First-principles data

According to a learned potential, SmCdGa (P-62m) (pair: Cd Ga) has a ML-potential energy change for the most favourable interchange of two atoms (ML-relaxed cells, not DFT-relaxed) of 0.28 eV and a lowest alternative site-ordering energy with the crystal as zero, by MLIP on cells optimised with the MLIP and not DFT (smallest cells, or any cell when clearly below zero) of 23 meV atom⁻¹.

According to a learned potential, ZnSnSbP (Cc) (pair: P Sb) has a ML-potential energy change for the most favourable interchange of two atoms (ML-relaxed cells, not DFT-relaxed) of 0.19 eV and a lowest alternative site-ordering energy with the crystal as zero, by MLIP on cells optimised with the MLIP and not DFT (smallest cells, or any cell when clearly below zero) of 28 meV atom⁻¹.